1. film of NiSi(111) on InGaP2(100) [zincblende (110)], lattice match 2: r2SCAN+rVV10 (remark: this method failed a lab check: work of separation) separation work 1.99 J/m²
2. I-4 Zr3Te(110) on Fm-3m NaCl(100): r2SCAN+rVV10 (remark: this method failed a lab check: work of separation) separation work 0.703 J/m²
3. film of PtCoO2(01-12) on LuVO4(100): r2SCAN+rVV10 (remark: this method failed a lab check: work of separation) separation work 1.24 J/m²
4. P63/mmc MoS2(0001) on P63mc CdSe(10-10): r2SCAN+rVV10 separation work 0.262 J/m², shortest nearest-neighbor distance across the interface 3.32 Å, interface dipole Δ -0.134 eV
5. film of Ca2Al2O5(110) on Mg2V2O7(001): r2SCAN+rVV10 separation work 1.35 J/m², shortest nearest-neighbor distance across the interface 1.83 Å, interface dipole Δ 0.24 eV
6. film of SrO(100) on SnO(001): r2SCAN+rVV10 separation work 0.34 J/m², shortest nearest-neighbor distance across the interface 3.63 Å, interface dipole Δ -0.09 eV
7. Ag(001) in contact with Nb2O5(100): r2SCAN+rVV10 (remark: this method failed a lab check: a work of adhesion's change between two substrates) ideal work of separation (W_sep) 0.78 J/m², metal–substrate work of adhesion Wa (not exceeding 2σ_metal) 0.78 J/m², Young's contact angle 114 °
8. film of BaS(100) on MnO(100): r2SCAN+rVV10 separation work 0.680 J/m², shortest nearest-neighbor distance across the interface 2.75 Å, interface dipole Δ -1.16 eV
9. film of MnIr(110) on Cu(110): r2SCAN+rVV10 separation work 3.62 J/m², shortest nearest-neighbor distance across the interface 2.39 Å, contact potential difference 0.338 eV
10. film of AgCl(100) on CaZrO3(010): r2SCAN+rVV10 separation work 1.27 J/m², shortest nearest-neighbor distance across the interface 2.31 Å, interface dipole Δ 0.575 eV
11. film of Ni(100) on SrSiO3(100): r2SCAN+rVV10 (remark: this method failed a lab check: work of separation) separation work 0.95 J/m²
12. film of TaC(100) on ZrSe2(0001): r2SCAN+rVV10 (remark: this method failed a lab check: work of separation) separation work 0.941 J/m²
13. Cmce LaOS(201) on P-31m BaSb2O6(11-20): r2SCAN+rVV10 separation work 1.64 J/m², shortest nearest-neighbor distance across the interface 1.98 Å, interface dipole Δ -0.94 eV
14. film of AlN(10-10) on Rb2HgO2(101): r2SCAN+rVV10 separation work 0.918 J/m², shortest nearest-neighbor distance across the interface 1.77 Å, interface dipole Δ 2.62 eV
15. film of MoP2(111) on Zn(0001): r2SCAN+rVV10 separation work 1.55 J/m², shortest nearest-neighbor distance across the interface 2.39 Å, contact potential difference 0.58 eV
16. R-3m RbPrSe2(0001) on Fm-3m CaF2(111): r2SCAN+rVV10 separation work 0.13 J/m², shortest nearest-neighbor distance across the interface 2.80 Å, interface dipole Δ 0.05 eV